Calculated properties

When NaIn2WF8 (C2/m, no. 12) is calculated with r2SCAN+U, the total spin moment is 0.00 μB/formula unit. We ran r2SCAN+U on NiFe3O6 (P21, no. 4) and found that its magnetic moment per formula unit is 0.00 μB. We ran HSE06 on Ca2BeP2 (Cmc21) and found that its net moment is 0.00 μB/formula unit. When ScGe2 (Cmcm, no. 63) is calculated with LDA, the total spin moment is 0.00 μB/formula unit. When ZrWO4 (I41/amd, no. 141) is calculated with r²SCAN, the total magnetic moment is 0.00 μB/formula unit. When Ni9Sn (P4/mmm) is calculated with r²SCAN (remark: the magnetic order is undecided), the net magnetic moment is 4.91 μB per formula unit. We ran PBE on CsTi3S6 (P-31m, no. 162) and found that its net magnetic moment per formula unit is 0.00 μB. We ran r2SCAN+U+rVV10 on TlFe(CO3)(SeO3) (P31c) and found that its net magnetic moment per formula unit is 0.00 μB. When Sc2Fe3Ir (R-3m) is calculated with r²SCAN, the total spin moment is 6.59 μB per formula unit. When YbTiF6 (P-1, no. 2) is calculated with r2SCAN+U, the magnetic moment is 0.00 μB/formula unit. We ran r²SCAN on ErMn2AlAs (I4mm, no. 107) (remark: another spin order may be lower) and found that its magnetic moment per formula unit is 7.60 μB. When hexagonal LaPO4 is calculated with r²SCAN, the magnetic moment is 0.00 μB per formula unit.